compound; space group; system; theory; result
cubic ThCu₄Au; F-43m, cubic; -; DFT-r2SCAN; "unscreened intraband plasma energy 4.16 eV; lowest plasmon frequency 11.89 eV; total solar absorptance of an opaque surface 44 %; visible light transmittance of a 10 nm film 14 %; average interband contribution to Im(ε) in the 800–2500 nm range 20"
wurtzite BP; -; phosphorus self-interstitial, growth conditions most conducive to defect formation; r²SCAN with HSE06 band edges; ΔHf (EF = E_VBM + Eg/2) 7.52 eV